First-principles data

DFT (r2SCAN) predicts that Rb2Si4O9 (P63/m) has a net moment per formula unit of 0.00 μB.

hybrid DFT (HSE06) gives BiLuCsF7 (Cmcm) a net moment of 0.00 μB/formula unit.

DFT (r2SCAN) predicts that C14 Laves phase Fe2Nb (P63/mmc) has a total magnetic moment per formula unit of 4.19 μB.

DFT (r2SCAN) gives HfSe2O6 (Pnnm) a total spin moment of 0.00 μB per formula unit.

r2SCAN+rVV10 gives BiLi2 (Cmcm) a total spin moment of 0.00 μB per formula unit.

DFT (r2SCAN) gives W2RbO6 (Fd-3m) a total magnetic moment of 1.00 μB/formula unit.

r2SCANh gives BaWON2 (Pna21) a net magnetic moment of 0.00 μB/formula unit.

PBEsol+SOC predicts that Ni3Cr (Pmmm) (remark: doubtful) has a net magnetic moment of 0.39 μB per formula unit.

r2SCAN+rVV10 predicts that URb2O4 (I4/mmm) has a total magnetic moment of 0.00 μB/formula unit.

DFT (r2SCAN) gives RbYbO2 (R-3m) a total spin moment of 1.0 μB/formula unit.

r2SCAN+rVV10 predicts that MnV2Br6 (Pnn2) (remark: the magnetic order is undecided) has a magnetic moment per formula unit of 0.00 μB.

DFT (r2SCAN) gives CuCo4Mg7H24 (R3m) a total spin moment of 0.00 μB/formula unit.

r2SCAN+D4 predicts that LaLuPt (P4/nmm) has a net moment per formula unit of 0.00 μB.

r2SCANh predicts that Al11InAg12Se12S12 (P1) has a total spin moment of 0.00 μB per formula unit.

DFT (PBEsol) gives Fe2NbSr3O9 (P-3m1) a total spin moment of 6.69 μB/formula unit.

DFT-LDA predicts that FeZnSe2 (P-4m2) (remark: not the ground state) has a net magnetic moment of 3.96 μB/formula unit.